[WC] Cd2Zn3S3Se2 [R3m]: volume of the unit cell (hexagonal axes) = 693.2 Å³, number of atoms in the cell = 30
[PET-OMat-S (machine-learned potential)] V6FeIr [Pm-3]: volume of the unit cell = 105.2 Å³, number of atoms in the cell = 8, volume per atom = 13.15 Å³